DFT results

Formula, Space group, Method, Theoretical E_gap with SO coupling [eV]
Sc4Co3Au, P4/mmm, r2SCAN, 0.00
Li4Au2CdAl, P-4m2, r2SCAN, 0.00